DFT results

- In4WO5 [I4/m]: r2SCAN+rVV10 average volume per atom 15.4 A^3/atom
- SO2 (sulfur dioxide) [Aea2]: derived from diffusion Monte Carlo on cohesion (with LDA's fixed nodes) and from the RPA on formation and cohesion (on r2SCAN's orbitals) RPA underbinding in the cohesive energy 0.15 eV/atom